First-principles data

Formula, Method, Remark, Result
amorphous zirconium lead barium oxide (Zr₀.₅₈Pb₀.₃₇Ba₀.₀₅O₁.₅₈), r2SCAN+rVV10, a learned potential made the glass; this method failed its lab check; its conductivities tend to be low, 600 K thermal conductivity by the Allen-Feldman (AF) method 0.681 W m-1 K-1
Fm-3m Co(100) on R-3c AlF3(01-12), r2SCAN+rVV10, this method failed a lab check: work of separation, work of interfacial separation 0.47 J/m^2